Q: What does r²SCAN give for Au2 Ba1 Ni3 [P6/mmm, no. 191]?
A: The interband ε2 (3 eV) is 11 and the interband ε2 (5 eV) is 4.9.

Q: What does r²SCAN give for TiNbPdAl [P4mm]?
A: The interband ε2 (3 eV) is 15 and the interband ε2 (5 eV) is 8.8.